Simulation summary

crystal  symmetry  case  theory  remark  result
Cl$_{3}$MnTl  Pnma, #62  -  r2SCAN+U+rVV10 and HSE06  -  ω$_{LO}$,max 278 cm⁻¹
Ge$_{2}$K$_{2}$O$_{7}$Zr  C2/c, #15  nitrogen dopant on an oxygen site (N$_\text{O}$), site 4e at 0 0.14 0.25, in the growth that favours it most  r2SCAN with HSE06 band edges  further charges may be stable  formation energy (charge +3, Fermi level at VBM) -1.92 eV; formation energy (charge +1, Fermi level at VBM) 1.79 eV; formation energy (charge 0, Fermi level at VBM) 2.76 eV; formation energy (charge -1, Fermi level at VBM) 5.11 eV
AuLi$_{3}$S$_{2}$  Ibam, #72  -  DFT-r2SCAN  -  energy above the hull (EAH) 0.0 meV atom⁻¹; cohesive energy 3.52 eV/atom; density ρ 4.56 g cm⁻³; ΔH$_{f}$ (incl. SOC) -1.169 eV/atom
AlInGa4P4Sb2  C2  -  vdW-DF3-opt1  -  volume 24 Å³/atom
HfMnTi$_{4}$  C2/m, #12  -2.4% biaxial strain in the (001) plane  DFT-r2SCAN  -  lowest zone-center optical phonon frequency (negative if imaginary) 110.7 cm⁻¹
AuBaGaSn$_{2}$  I4mm, #107  -  DFT-PBEsol  -  lowest zone-center optical phonon frequency (negative if imaginary) 57.36 cm⁻¹; phonon-limited basal-plane resistivity at 300 K 14.90 micro-ohm cm; phonon-induced electrical resistivity in the c direction at 300 K 33.95 micro-ohm cm; λ$_{ep}$ 0.392; mean free path of electrons at 300 K 10.01 nm
Se$_{2}$TeZn$_{3}$  Cc, #9  antisite selenium on the zinc sublattice (Se$_\text{Zn}$), site 4a at 0.03 0.41 0.02  r2SCAN+rVV10 with HSE06 band edges  -  transition level ε(−1/−2) measured from the VBM 1.61 eV; transition level ε(−1/−2) measured down from the CBM 0.66 eV
B$_{2}$CoW$_{2}$  Immm, #71  -  r2SCAN with the coupling to phonons  -  electronic specific heat coefficient γ calculated with r2SCAN 7.93 mJ/(mol K²)
CaIrPtO6  P312  -  DFT-HSE06  -  calculated E$_{g}$ 1.1 eV
Ba$_{2}$CuGe$_{2}$O$_{7}$(100)  P$\bar{4}$2$_{1}$m, #113  12.7 Å film  HISS  -  highest spin magnetic moment among all atomic sites 0.815 μ_B
Tm3S4  Pmmm  -  r2SCAN+rVV10  -  smallest principal plasma frequency ħω_p 3.25 eV; intermediate principal plasma energy normalized to the largest 0.85; integrated solar absorptance A$_{sol}$ of an optically flat surface 67 %; luminous transmittance in daylight (10 nm film) 88 %; LSPR quality factor −ε′/ε″ (λ = 1064 nm) 1.16; reflectance (1064 nm) 56 %
BCCs  P$\bar{6}$m2, #187  -  DFT-PBEsol  -  lowest zone-center optical phonon frequency (negative if imaginary) 123.5 cm⁻¹
Ti3B4  C2/m  Sn substituting for Ti (7-fold site), 1 in 15  DFT-r2SCAN  -  lattice parameter a 4.459 Å; lattice constant b 13.83 Å; cell length c 3.035 Å; average bond length at the dopant site (7 nearest neighbors) 2.498 Å; atomic volume change ΔΩ/Ω$_{0}$ 1.247 %
Co$_{3}$Ga$_{2}$Nb  P4/mmm, #123  -  DFT-r2SCAN  -  free-carrier plasma frequency 4.11 eV; rms band velocity at the Fermi level 4.57 ×10⁵ m/s; bulk resistivity × electron mean free path 13.8 ×10⁻¹⁶ Ω m²; lowest plasma frequency ω$_{p}$ 2.73 eV; maximum plasma frequency 4.65 eV; ρλ along the most favorable axis 10.7 ×10⁻¹⁶ Ω m²
Se$_{2}$Si  I4/mcm, #140  arsenic dopant on a selenium site (As$_\text{Se}$)  r2SCAN+rVV10 with HSE06 band edges  -  number of unpaired electrons (q = 0) 1; number of unpaired electrons (q = -1) 0.00
AgCaO$_{6}$Se$_{2}$  C2/c, #15  -  DFT-r2SCAN  -  max. atomic-sphere spin moment m$_{s}$ 0.44 μ_B; energy by which the best altermagnetic configuration is favored over the best non-altermagnetic one -12 meV per magnetic atom
ordered MoTe$_{1.5}$Se$_{0.5}$  P3m1, #156  -  r2SCAN + SOC  The undoped crystal's own electrons and holes change the coefficient by 10 μV/K or more up to 10¹⁸ per cm³ at 600 K and up to 10¹⁹ at 900 K, and the second set's often at heavier doping and lower temperature too. Those values, of which some even have their sign reversed, hang on the gap, and on giving electrons and holes the same relaxation time. r2SCAN usually makes a gap too narrow. HSE06 gives these bands a gap of 0.95 eV  thermopower S (undoped, a direction, 300 K) -376 uV/K; thermopower S (undoped, a direction, 600 K) -158 uV/K; thermopower S (undoped, a direction, 900 K) -84 uV/K; S$_{c}$ (undoped, 600 K) -789 uV/K; S$_{c}$ (undoped, 900 K) -596 uV/K
C$_{12}$H$_{24}$MgO$_{2}$  P$\bar{1}$, #2  -  DFT-r2SCAN  -  r²SCAN bandgap excluding SOC 3.82 eV
ordered Sn$_{0.25}$Ge$_{0.75}$  P$\bar{4}$m2, #115  dilute Ga impurity  DFT-r2SCAN  it replaces Ge; with a chemical potential of 0.0 eV for the replaced atom  dissolution energy from the elemental solute -0.15 eV
Pb3ZnNb2O9  Cm  -  DFT-r2SCAN  -  net magnetization 0.0 μ_B/atom
Na$_{2}$S$_{2}$Se$_{2}$SiZn  C2, #5  -  DFT-r2SCAN  -  direction-averaged hole mass m$_{h}$ (harmonic mean) 0.667 m_0; isotropic shear modulus μ (Hill approximation) 13.47 GPa; E$_{Hill}$ 34.94 GPa; polycrystalline Poisson's ratio ν (Hill average) 0.297; v$_{L}$ (polycrystal) 3.806 km/s
ZnGa2Se2S2  P-42m  2 + 2 superlattice  DFT-PBEsol  doubtful  direction-averaged hole mass m$_{h}$ (harmonic mean) 0.753 m_0
NbO$_{4}$V  P2$_{1}$/c, #14  -  r2SCAN+U  -  46 component of the elastic stiffness tensor in Voigt notation -55.1 GPa
Ba2Fe7O18  P-1  -  r2SCAN+U  -  volume 11 Å³/atom